DFT results

IrSi (P4/nmm) by MS1 -> unit cell volume (4 atoms) 54.60 Å³
BeZnSi2P4 (Aem2) by GGA-PBEsol -> volume of the unit cell 564.8 Å³, number of atoms in the cell 32, volume per atom 17.65 Å³
LiCrVO4 (Imma) by r2SCAN+U -> volume of the conventional unit cell 282.0 Å³, number of formula units Z 4, volume per atom 10.07 Å³
CdNbNi2 (P4/mmm) by vdW-DF-C09 -> unit cell volume (Z = 1) 57.09 Å³